DFT results

When RbO2 [I4/mmm] is calculated with DFT (PBEsol), the cell volume is 112.9 Å³ and the number of formula units Z is 2. We ran PET-OMat-S (machine-learned potential) on orthorhombic Cu2GeSe3 [Imm2] and found that its cell volume is 267.8 Å³ and its number of formula units Z is 2. We ran DFT (PBE) on WTaSiN [Pmm2] and found that its cell volume is 53.51 Å³ and its number of atoms in the cell is 4. When ScTi2Rh4Sb [I4/mmm] is calculated with DFT (r2SCAN), the cell volume (Z = 2) is 250.7 Å³. When CaOCl [C2/m] is calculated with BEEF-vdW, the cell volume (12 atoms) is 252.9 Å³. When Au [I4/mmm] is calculated with EAM (force field), the cell volume (2 atoms) is 33.71 Å³. When K3NaSn3Se8 [P4/nbm] is calculated with DFT (r2SCAN), the cell volume (Z = 2) is 936.9 Å³ and the volume per atom is 31.23 Å³. When IrCo2Cu2Al5 [C2/m] is calculated with SevenNet-0 (machine-learned potential), the cell volume (20 atoms) is 275.0 Å³ and the volume per atom is 13.75 Å³. When double perovskite Cs2NaYbCl6 is calculated with DFT (r2SCAN), the cell volume is 1204 Å³, the number of formula units Z is 4 and the volume per atom is 30.10 Å³. We ran DFT (r2SCAN) on cubic NaTaO3 [Pm-3m] and found that its cell volume is 61.35 Å³, its number of formula units Z is 1 and its volume per atom is 12.27 Å³. We ran hybrid DFT (HSE06) on ZrTaV6 [Amm2] and found that its cell volume (16 atoms) is 241.7 Å³. When MgGa2N2 [R-3m] is calculated with hybrid DFT (HSE06), the cell volume (hexagonal axes, 15 atoms) is 174.3 Å³. We ran DFT (r2SCAN) on lapieite (CuNiSbS3) and found that its cell volume is 448.3 Å³ and its number of atoms in the cell is 24. When MnFe3Rh4 [P4/mmm] is calculated with DFT (r2SCAN), the cell volume (Z = 1) is 109.0 Å³. When FeCl3 [C2/c] is calculated with r2SCAN+U+rVV10, the cell volume (Z = 4) is 384.0 Å³. When CdGa4As4S [I-4] is calculated with DFT (r2SCAN), the cell volume (20 atoms) is 466.6 Å³. When CuFeF6 [P21/c] is calculated with r2SCAN+U, the cell volume is 183.0 Å³, the number of formula units Z is 2 and the volume per atom is 11.44 Å³. When Al2Cu [C2/m] is calculated with PET-OMAD-S (machine-learned potential), the cell volume (12 atoms) is 169.8 Å³ and the volume per atom is 14.15 Å³. We ran r2SCAN+rVV10 on LaO [Fddd] and found that its cell volume (32 atoms) is 801.3 Å³ and its volume per atom is 25.04 Å³. We ran DFT (r2SCAN) on Co(OH)2 [Fdd2] and found that its cell volume is 377.6 Å³, its number of formula units Z is 8 and its volume per atom is 9.440 Å³. When fcc Co is calculated with DFT-LDA, the cell volume (4 atoms) is 40.13 Å³. We ran SevenNet-0 (machine-learned potential) on Ba2SnO2S2 [P21/m] and found that its cell volume (Z = 2) is 343.0 Å³. When NaYZn2Ga2 [P-3m1] is calculated with DFT (PBEsol), the cell volume (6 atoms) is 119.1 Å³. When SrMg5Sb4 [P-3m1] is calculated with vdW-DF, the cell volume (10 atoms) is 300.1 Å³.